{"compound": "Sr3FeN3", "space_group": "P6_3/m, hexagonal", "method": "r2SCAN meta-GGA", "isochoric heat capacity (50 K) [J/(mol K)]": 37.1, "isochoric heat capacity (100 K) [J/(mol K)]": 84.0, "isochoric heat capacity (200 K) [J/(mol K)]": 128.1, "isochoric heat capacity (298 K) [J/(mol K)]": 147.0, "isochoric heat capacity (600 K) [J/(mol K)]": 165.9, "isochoric heat capacity (1000 K) [J/(mol K)]": 171.5}
{"compound": "Ba20RhRu11O48", "space_group": "Pm, monoclinic", "method": "r2SCAN meta-GGA", "energy above hull [meV/atom]": 0.0, "cohesive energy [eV/atom]": 5.37, "states at Fermi level [per eV per atom]": 0.13, "unenhanced Sommerfeld coefficient [mJ/(mol K²)]": 24.0, "density [g/cm³]": 6.18}
{"compound": "Mg3Y3RhAgZn", "space_group": "P-6", "method": "PBEsol+DMFT", "electronic heat capacity coefficient γ [mJ/(mol K²)]": 18.117}
{"compound": "Ti4Ni4Si7", "space_group": "I4/mmm, tetragonal", "method": "r2SCAN meta-GGA", "energy above hull [meV/atom]": 0.0, "cohesive energy [eV/atom]": 5.39, "states at Fermi level [per eV per atom]": 0.51, "unenhanced Sommerfeld coefficient [mJ/(mol K²)]": 17.8, "density [g/cm³]": 5.39}
{"compound": "ZrPd2In", "space_group": "Fm-3m, cubic", "method": "DFT (PBEsol)", "lowest optical phonon at the zone centre (negative if imaginary) [cm⁻¹]": 83.79, "mean linear thermal expansion coefficient at 300 K [10⁻⁶/K]": 12.41, "mean Grüneisen parameter at 300 K": 2.498, "heat capacity at constant pressure at 300 K [J/(mol K)]": 101.32, "entropy at 298.15 K [J/(mol K)]": 171.84}
{"compound": "CdVO3", "space_group": "Pnma", "method": "r2SCAN+U", "isochoric heat capacity (50 K) [J/(mol K)]": 19.0, "isochoric heat capacity (100 K) [J/(mol K)]": 43.5, "isochoric heat capacity (200 K) [J/(mol K)]": 77.5, "isochoric heat capacity (298 K) [J/(mol K)]": 95.5, "isochoric heat capacity (600 K) [J/(mol K)]": 115.5, "isochoric heat capacity (1000 K) [J/(mol K)]": 121.0}
{"compound": "VNi12In3", "space_group": "P4/mmm, tetragonal", "method": "r2SCAN meta-GGA", "energy above hull [meV/atom]": 39, "cohesive energy [eV/atom]": 4.33, "states at Fermi level [per eV per atom]": 0.59, "unenhanced Sommerfeld coefficient [mJ/(mol K²)]": 22.2, "density [g/cm³]": 9.39}
{"compound": "Ba2AuZn", "space_group": "R3m", "method": "r2SCAN+rVV10", "energy above hull [meV/atom]": 20, "cohesive energy [eV/atom]": 2.94, "states at Fermi level [per eV per atom]": 0.96, "unenhanced Sommerfeld coefficient [mJ/(mol K²)]": 9.04, "density [g/cm³]": 5.74, "formation energy with spin-orbit coupling [eV/atom]": -0.466}
{"compound": "Ca2LaNi", "space_group": "Cmcm, orthorhombic", "method": "r2SCAN meta-GGA", "energy above hull [meV/atom]": 53, "cohesive energy [eV/atom]": 3.27, "states at Fermi level [per eV per atom]": 0.98, "unenhanced Sommerfeld coefficient [mJ/(mol K²)]": 9.20, "density [g/cm³]": 3.67}
{"compound": "TiSi", "space_group": "Cmcm", "method": "r2SCAN meta-GGA", "energy above hull [meV/atom]": 0.0, "cohesive energy [eV/atom]": 5.47, "states at Fermi level [per eV per atom]": 0.31, "unenhanced Sommerfeld coefficient [mJ/(mol K²)]": 1.46, "density [g/cm³]": 4.27, "expt.": "TiSi (orthorhombic, Pnma): density 4.34 g/cm³ (printed as specific gravity)"}
{"compound": "Mn5NiRh4", "space_group": "P4/mmm", "method": "r2SCAN meta-GGA", "energy above hull [meV/atom]": 8, "cohesive energy [eV/atom]": 4.65, "states at Fermi level [per eV per atom]": 0.65, "unenhanced Sommerfeld coefficient [mJ/(mol K²)]": 15.4, "density [g/cm³]": 9.10}
{"compound": "BaScF6", "space_group": "R-3m, rhombohedral", "method": "r2SCAN meta-GGA", "energy above hull [meV/atom]": 129, "cohesive energy [eV/atom]": 5.03, "states at Fermi level [per eV per atom]": 0.58, "unenhanced Sommerfeld coefficient [mJ/(mol K²)]": 11.04, "density [g/cm³]": 4.08}
{"compound": "LaRhAs", "space_group": "I4_1md, tetragonal", "method": "r2SCAN meta-GGA", "energy above hull [meV/atom]": 0.0, "cohesive energy [eV/atom]": 5.37, "states at Fermi level [per eV per atom]": 0.50, "unenhanced Sommerfeld coefficient [mJ/(mol K²)]": 3.51, "density [g/cm³]": 7.96}
{"compound": "TaCoAl5", "space_group": "P4/mmm, tetragonal", "method": "r2SCAN meta-GGA", "energy above hull [meV/atom]": 97, "cohesive energy [eV/atom]": 4.68, "states at Fermi level [per eV per atom]": 0.43, "unenhanced Sommerfeld coefficient [mJ/(mol K²)]": 7.14, "density [g/cm³]": 5.87, "formation energy with spin-orbit coupling [eV/atom]": -0.298}
{"compound": "TaOF3", "space_group": "Cmcm", "method": "r2SCAN+rVV10", "vibrational entropy (50 K) [J/(mol K)]": 10.5, "vibrational entropy (100 K) [J/(mol K)]": 34.5, "vibrational entropy (200 K) [J/(mol K)]": 81.0, "vibrational entropy (298 K) [J/(mol K)]": 118.0, "vibrational entropy (600 K) [J/(mol K)]": 194.0, "vibrational entropy (1000 K) [J/(mol K)]": 255.0}
{"compound": "MgCr2F12", "space_group": "P-1, triclinic", "method": "r2SCAN+U+rVV10", "isochoric heat capacity (50 K) [J/(mol K)]": 58, "isochoric heat capacity (100 K) [J/(mol K)]": 134, "isochoric heat capacity (200 K) [J/(mol K)]": 238, "isochoric heat capacity (298 K) [J/(mol K)]": 292, "isochoric heat capacity (600 K) [J/(mol K)]": 348, "isochoric heat capacity (1000 K) [J/(mol K)]": 364}
{"compound": "Zr2MoFe3", "space_group": "R-3m", "method": "r2SCAN meta-GGA", "energy above hull [meV/atom]": 64, "cohesive energy [eV/atom]": 5.29, "states at Fermi level [per eV per atom]": 0.76, "unenhanced Sommerfeld coefficient [mJ/(mol K²)]": 10.74, "density [g/cm³]": 7.87}
{"compound": "La3ThN4", "space_group": "Cmmm", "method": "r2SCAN meta-GGA", "energy above hull [meV/atom]": 7, "cohesive energy [eV/atom]": 6.24, "states at Fermi level [per eV per atom]": 0.20, "unenhanced Sommerfeld coefficient [mJ/(mol K²)]": 3.84, "density [g/cm³]": 8.02, "formation energy with spin-orbit coupling [eV/atom]": -1.629}
{"compound": "La2YSe3", "space_group": "Fddd, orthorhombic", "method": "r2SCAN+rVV10", "energy above hull [meV/atom]": 6, "cohesive energy [eV/atom]": 5.68, "states at Fermi level [per eV per atom]": 0.56, "unenhanced Sommerfeld coefficient [mJ/(mol K²)]": 7.92, "density [g/cm³]": 6.29}
{"compound": "RaSr2MgSi2O8", "space_group": "P-3m1", "method": "r2SCAN, quasi-harmonic to first order, at constant pressure, with the electrons' part, if any", "heat capacity at constant pressure at 300 K by r2SCAN [J/(mol K)]": 263}
{"compound": "TaPdNiTe3", "space_group": "P2_1/m, monoclinic", "system": "two-dimensional (2D) nanosheet, layer count 1", "method": "PBEsol+DMFT", "electronic heat capacity coefficient γ [mJ/(mol K²)]": 3.834}
{"compound": "melt-quenched amorphous Ga6Ge13Sb28Te53 (at.%)", "method": "r2SCAN+rVV10", "remark": "a learned potential made the glass", "vibrational entropy at 300 K [k_B per atom]": 5.80, "zero-point energy [meV/atom]": 18.6}
{"compound": "Sr2TiO4", "space_group": "P2_1/c, monoclinic", "method": "r2SCAN meta-GGA", "vibrational entropy (50 K) [J/(mol K)]": 13.3, "vibrational entropy (100 K) [J/(mol K)]": 49.0, "vibrational entropy (200 K) [J/(mol K)]": 116.2, "vibrational entropy (298 K) [J/(mol K)]": 168.0, "vibrational entropy (600 K) [J/(mol K)]": 275.8, "vibrational entropy (1000 K) [J/(mol K)]": 361.2, "expt.": "Sr2TiO4 (I4/mmm): standard entropy 38 cal/(mol K) (298.16 K, low-temperature calorimetry)"}
{"compound": "LaMg2Pd2Ga2", "space_group": "R-3m, rhombohedral", "method": "r2SCAN meta-GGA", "energy above hull [meV/atom]": 96, "cohesive energy [eV/atom]": 3.70, "states at Fermi level [per eV per atom]": 0.50, "unenhanced Sommerfeld coefficient [mJ/(mol K²)]": 8.19, "density [g/cm³]": 6.34}
{"compound": "Ni2W(CN)8", "space_group": "I4/mcm, tetragonal", "method": "r2SCAN meta-GGA", "vibrational entropy (50 K) [J/(mol K)]": 25, "vibrational entropy (100 K) [J/(mol K)]": 82, "vibrational entropy (200 K) [J/(mol K)]": 207, "vibrational entropy (298 K) [J/(mol K)]": 321, "vibrational entropy (600 K) [J/(mol K)]": 572, "vibrational entropy (1000 K) [J/(mol K)]": 781}
{"compound": "Sc4InAlN2", "space_group": "P-6m2, hexagonal", "method": "r2SCAN meta-GGA", "energy above hull [meV/atom]": 100, "cohesive energy [eV/atom]": 5.24, "states at Fermi level [per eV per atom]": 0.52, "unenhanced Sommerfeld coefficient [mJ/(mol K²)]": 9.76, "density [g/cm³]": 4.36}
{"compound": "CaScIn2", "space_group": "Fm-3m", "method": "r2SCAN meta-GGA", "energy above hull [meV/atom]": 80, "cohesive energy [eV/atom]": 3.22, "states at Fermi level [per eV per atom]": 0.50, "unenhanced Sommerfeld coefficient [mJ/(mol K²)]": 4.76, "density [g/cm³]": 5.23}
{"compound": "W2TiC3", "space_group": "I4/mmm, tetragonal", "method": "PBEsol+DMFT", "electronic heat capacity coefficient γ [mJ/(mol K²)]": 5.706}
{"compound": "ZrRhAuZn", "space_group": "I-4m2, tetragonal", "method": "r2SCAN meta-GGA", "energy above hull [meV/atom]": 78, "cohesive energy [eV/atom]": 4.61, "states at Fermi level [per eV per atom]": 0.19, "unenhanced Sommerfeld coefficient [mJ/(mol K²)]": 1.80, "density [g/cm³]": 11.62, "formation energy with spin-orbit coupling [eV/atom]": -0.622}
{"compound": "VGe2", "space_group": "I4/mmm, tetragonal", "method": "DFT (PBEsol)", "entropy at 298.15 K [J/(mol K)]": 87.33}
{"compound": "TaV2B", "space_group": "Cmcm", "method": "r2SCAN meta-GGA", "energy above hull [meV/atom]": 72, "cohesive energy [eV/atom]": 6.36, "states at Fermi level [per eV per atom]": 0.68, "unenhanced Sommerfeld coefficient [mJ/(mol K²)]": 6.36, "density [g/cm³]": 9.80, "formation energy with spin-orbit coupling [eV/atom]": -0.485}
{"compound": "ScVO3", "space_group": "R-3, rhombohedral", "method": "r2SCAN+U", "isochoric heat capacity (50 K) [J/(mol K)]": 6.0, "isochoric heat capacity (100 K) [J/(mol K)]": 29.5, "isochoric heat capacity (200 K) [J/(mol K)]": 73.0, "isochoric heat capacity (298 K) [J/(mol K)]": 95.0, "isochoric heat capacity (600 K) [J/(mol K)]": 116.0, "isochoric heat capacity (1000 K) [J/(mol K)]": 121.5}